Simulation summary

crystal & space group & method & conventional cell volume [Å³] & number of formula units Z \\
\hline
PaNi$_2$Al$_3$ & P6/mmm & r2SCAN & 93.00 & 1 \\